First-principles data

PBEsol predicts that ZrHfS<sub>2</sub>Se<sub>2</sub> (space group C2, No. 5) has a static dielectric constant of 8.4.

r²SCAN+rVV10 predicts that AlNaSe<sub>2</sub> (space group I-42d, No. 122) has a static dielectric constant of 7.7.

r2SCAN predicts that LiBeN (space group P4/nmm) has a static dielectric constant of 20.6.

PBEsol predicts that PbSnSr<sub>2</sub>O<sub>6</sub> (space group I4/m, No. 87) (remark: doubtful) has a static dielectric constant of 28.9.